BiAlB2O6 (R-3) / r²SCAN / unit cell volume (hexagonal axes, Z = 3) 305.7 Å³ / volume per atom 10.19 Å³
PSe (P-3m1) / PET-OMat-S+D3(BJ) (machine-learned potential) / unit cell volume 233.8 Å³ / number of formula units Z 6